First-principles data

When Hf₂IrRhFe₂Ga₂ (space group P-4m2, No. 115) is calculated with DFT-r2SCAN, the R(589 nm) is 51.28 %, the n(589 nm) is 4.354, the extinction coefficient at 589 nm is 2.661, the n(193 nm) is 1.815 and the extinction coefficient at 193 nm is 2.466.